DFT results

According to HSE06 hybrid DFT, Ba2SrTi2O7 (space group Cmmm, No. 65) has a unit-cell volume of 656.8 Å³ and a number of atoms in the cell of 48.

At the MACE-MPA-0+D3(BJ) (machine-learned potential) level, Ba2Bi2O5 (space group P21/c) shows a unit-cell volume of 345.1 Å³ and a number of atoms in the cell of 18.

At the r2SCAN+rVV10 level, GaV4S8 (space group F-43m, No. 216) shows a unit-cell volume of 900.6 Å³, a number of formula units Z of 4 and a volume per atom of 17.32 Å³.

At the r2SCAN meta-GGA level, BiCdSbO6 (space group P312, No. 149) shows a unit-cell volume (9 atoms) of 121.3 Å³.

According to r2SCAN meta-GGA, Cd3HgZn3S7 (space group R3m, No. 160) has a unit-cell volume (hexagonal axes, Z = 3) of 960.9 Å³.

At the rev-vdW-DF2 level, TaMoSe3Te (space group P3m1, No. 156) shows a unit-cell volume (6 atoms) of 134.9 Å³.

At the r2SCAN meta-GGA level, NaGa2As2 (space group R-3m, No. 166) shows a unit-cell volume (hexagonal axes) of 344.1 Å³, a number of formula units Z of 3 and a volume per atom of 22.94 Å³.

At the r2SCAN+rVV10 level, Ba3PtSe2 (space group Immm, No. 71) shows a unit-cell volume (Z = 2) of 416.4 Å³.

At the DFT (PBE) level, B4Sb3P (space group P-43m) shows a unit-cell volume (Z = 1) of 132.1 Å³.

According to DFT (PBE), Ta3Co8Al (space group R3m, No. 160) has a unit-cell volume (hexagonal axes) of 450.5 Å³ and a number of atoms in the cell of 36.

According to DFT (PBEsol), KCP (space group Cc, No. 9) has a unit-cell volume of 367.0 Å³ and a number of atoms in the cell of 12.

At the DFT (PBEsol) level, CaCd3O4 (space group Pm-3m) shows a unit-cell volume of 105.2 Å³ and a number of formula units Z of 1.

At the PBE+U level, Ag3AuV2O6 (space group Pc, No. 7) shows a unit-cell volume of 331.4 Å³ and a number of atoms in the cell of 24.

According to r2SCAN+U, Ni3TiO5 (space group P2_1/m, No. 11) has a unit-cell volume of 370.4 Å³ and a number of formula units Z of 4.

At the DFT (PBEsol) level, Zr2TiIr2RhIn3 (space group Amm2, No. 38) shows a unit-cell volume (Z = 2) of 319.9 Å³.

According to DFT (PBEsol), ordered NiAs0.5Sb0.5 (space group P-6m2, No. 187) has a unit-cell volume (4 atoms) of 61.59 Å³.